Calculated properties

1. CoCuAl12 (R-3): r²SCAN volume of the conventional unit cell (hexagonal axes) 622.5 Å³, number of formula units Z 3
2. In2GaS (R-3m): r2SCAN+rVV10 volume of the conventional unit cell (hexagonal axes, 12 atoms) 267.2 Å³
3. Sc2MoO6 (P42/mnm): r2SCANh volume of the conventional unit cell 208.6 Å³, number of formula units Z 2, volume per atom 11.59 Å³
4. HgZnSeTe (R3m): GGA-PBEsol volume of the conventional unit cell (hexagonal axes) 340.2 Å³, number of atoms in the cell 12
5. TiNiCuAl (P63mc): DFT-LDA volume of the conventional unit cell 103.3 Å³, number of atoms in the cell 8
6. Y4Ag3In (R-3m): r²SCAN volume of the conventional unit cell (hexagonal axes, Z = 3) 589.7 Å³
7. RuNbO4 (Cmmm): r²SCAN volume of the conventional unit cell 135.2 Å³, number of formula units Z 2
8. YSc5Pd4 (P4/mmm): r²SCAN volume of the conventional unit cell 200.5 Å³, number of formula units Z 1, volume per atom 20.05 Å³
9. Hf4Fe2In3Sn2 (P2/m): r²SCAN volume of the conventional unit cell (Z = 1) 221.4 Å³, volume per atom 20.13 Å³
10. SiSeS (I212121): r²SCAN volume of the conventional unit cell (12 atoms) 292.4 Å³
11. PtPd2NiSi4 (Pm): PET-OMat-S (machine-learned potential) volume of the conventional unit cell (Z = 1) 115.4 Å³
12. Cu3B7O13Br (F-43c): r2SCAN+U volume of the conventional unit cell (Z = 8) 1709 Å³
13. Tl2InTi15O12Te6 (Amm2): r²SCAN volume of the conventional unit cell (72 atoms) 1237 Å³
14. YScSi2O7 (C2): r²SCAN volume of the conventional unit cell (22 atoms) 267.3 Å³
15. InGaAl4P6 (P1): r²SCAN volume of the conventional unit cell (Z = 1) 254.6 Å³, volume per atom 21.22 Å³
16. Na2Te3 (Cmce): PBE+D3(BJ) volume of the conventional unit cell 608.5 Å³, number of formula units Z 4